First-principles data

- ScSn3C3N (Pm), same cell size and shape as GaSn3C3N: DFT-HSE06 lowest zone-center optical phonon frequency (negative if imaginary) 95.87 cm^-1
- In2Ga3AlSb6 (P3m1): DFT-r2SCAN lowest zone-center optical phonon frequency (negative if imaginary) 26.42 cm^-1, orientation-averaged phonon thermal conductivity at room temperature 13.09 W/mK, in-plane (⊥ c) lattice thermal conductivity at room temperature 15.22 W/mK, κ_l,avg (300 K, no isotope scattering) 13.24 W/mK
- TaNi2 (Cmmm): PET-OMat-S (machine-learned potential) lowest zone-center optical phonon frequency (negative if imaginary) 86.69 cm^-1
- molybdenum trioxide-II (P21/m), -0.75% strain applied along the [001] axis: rVV10 lowest zone-center optical phonon frequency (negative if imaginary) 93.53 cm^-1
- Mg5HgO6 (Amm2): PET-MAD-S 1.6+D3(BJ) (machine-learned potential) lowest zone-center optical phonon frequency (negative if imaginary) 30.88 cm^-1
- zinc-blende aluminum arsenide (F-43m), uniaxial [110] strain of +3%, laterally clamped: DFT-PBEsol lowest zone-center optical phonon frequency (negative if imaginary) 336.4 cm^-1, average electronic part of the relative permittivity 9.744, n_avg (long-wavelength limit, mean over directions) 3.122; vs measured: unstrained AlAs (F-43m): electronic permittivity = 8.16 (300 K), refractive index = 3.18 (near band-gap wavelength)
- MgGa2HfO6 (R3), +2.4% strain applied along the [11-20] axis: DFT-r2SCAN lowest zone-center optical phonon frequency (negative if imaginary) 140.3 cm^-1, average electronic part of the relative permittivity 3.957, n_avg (long-wavelength limit, mean over directions) 1.989
- SrMgYWO6 (Cm), same cell size and shape as CaMgYWO6: DFT-r2SCAN lowest zone-center optical phonon frequency (negative if imaginary) 114.6 cm^-1
- La3YB4S12 (Pm): DFT-PBEsol lowest zone-center optical phonon frequency (negative if imaginary) 25.97 cm^-1, average electronic part of the relative permittivity 6.432, n_avg (long-wavelength limit, mean over directions) 2.536
- Hf2CrMn3 (R-3m): DFT-PBEsol lowest zone-center optical phonon frequency (negative if imaginary) 144.8 cm^-1
- Au2ZnAsS4 (I-42m): DFT-PBEsol lowest zone-center optical phonon frequency (negative if imaginary) -32.48 cm^-1
- BiPSe2I2 (Pm): r2SCAN+D3(BJ) lowest zone-center optical phonon frequency (negative if imaginary) -124.8 cm^-1